Simulation summary

When orthorhombic SrGeO₃ (No. 63) is calculated with HSE06, the magnetic moment per formula unit is 0.00 μB.
We ran r²SCAN on triclinic K₂Ag(CN)₂ (No. 2) and found that its magnetic moment per formula unit is 0.00 μB.
When orthorhombic Mn₅FeGe₂ (No. 38) is calculated with r2SCAN+rVV10 (remark: another spin order may be lower), the magnetic moment per formula unit is 20.42 μB.
We ran r²SCAN on Pd5As (C2/m) and found that its magnetic moment per formula unit is 0.00 μB.
When monoclinic In(TeO₃)Br (No. 14) is calculated with r2SCAN+rVV10, the magnetic moment per formula unit is 0.00 μB.
We ran r²SCAN on Ba3CaPt2 (R3m) and found that its magnetic moment per formula unit is 0.00 μB.
We ran PBE+U on trigonal Eu₃Tl₄Si₆ (No. 164) (remark: another spin order may be lower) and found that its magnetic moment per formula unit is 21.16 μB.
We ran r²SCAN on orthorhombic V₄AlSn (No. 65) and found that its magnetic moment per formula unit is 0.00 μB.
When cubic NaScPd₂ (No. 225) is calculated with r²SCAN, the magnetic moment per formula unit is 0.00 μB.
When BaPdAs2 (Cmcm) is calculated with r²SCAN, the magnetic moment per formula unit is 0.00 μB.
When tetragonal MgRh₂Tl (No. 139) is calculated with r²SCAN, the magnetic moment per formula unit is 0.00 μB.
We ran r²SCAN on tetragonal ScTi₄Mg₅ (No. 123) (remark: another spin order may be lower) and found that its magnetic moment per formula unit is 4.51 μB.
We ran HSE06 on spinel Sn₃N₄ and found that its magnetic moment per formula unit is 0.00 μB.
When hexagonal Sc₄Zr₅S₉ (No. 187) is calculated with r2SCAN+rVV10, the magnetic moment per formula unit is 0.00 μB.
We ran r2SCAN+rVV10 on monoclinic Mg(SCN)₂ (No. 12) and found that its magnetic moment per formula unit is 0.00 μB.
We ran r2SCAN+SOC on orthorhombic MnGa₄ (No. 58) (remark: not the ground state) and found that its magnetic moment per formula unit is 3.61 μB.
We ran r²SCAN on tetragonal BiPaO₄ (No. 141) and found that its magnetic moment per formula unit is 0.00 μB.
We ran r2SCAN+rVV10 on trigonal RbNaNpCl₆ (No. 163) and found that its magnetic moment per formula unit is 3.00 μB.
We ran r²SCAN on trigonal Th₃O₄NH (No. 156) and found that its magnetic moment per formula unit is 0.00 μB.
When tetragonal Y₂Fe₁₄B (No. 136) is calculated with LDA (remark: in its own antiferromagnetic order), the magnetic moment per formula unit is 0.00 μB.
We ran r²SCAN on Gd3ZnAlS7 (P63) and found that its magnetic moment per formula unit is 0.00 μB.
We ran r2SCAN+rVV10 on monoclinic Na₂LuScO₄ (No. 12) and found that its magnetic moment per formula unit is 0.00 μB.
We ran r2SCAN+rVV10 on CuInZrSe3 (Cmcm) and found that its magnetic moment per formula unit is 0.00 μB.
When RhSb2 (P21/c) is calculated with r²SCAN, the magnetic moment per formula unit is 0.00 μB.
When Rb2Y2UTe6 (C2/m) is calculated with r2SCAN+rVV10, the magnetic moment per formula unit is 0.00 μB.
We ran r²SCAN on tetragonal ThRhSi (No. 109) and found that its magnetic moment per formula unit is 0.00 μB.
When monoclinic Y₈Fe₅C₁₂ (No. 12) is calculated with PBE (remark: another spin order may be lower), the magnetic moment per formula unit is 5.85 μB.
When perovskite EuTiO₃ (No. 221) is calculated with r²SCAN (remark: the magnetic order is undecided), the magnetic moment per formula unit is 0.00 μB.
When monoclinic CrSnO₄ (No. 14) is calculated with r2SCAN+U, the magnetic moment per formula unit is 2.00 μB.
We ran optB86b-vdW on rhombohedral AlAsO₃ (No. 148) and found that its magnetic moment per formula unit is 0.00 μB.
We ran r²SCAN on monoclinic AlRuO₄ (No. 14) and found that its magnetic moment per formula unit is 0.00 μB.
We ran r²SCAN on cubic FeRh₇ (No. 212) and found that its magnetic moment per formula unit is 0.00 μB.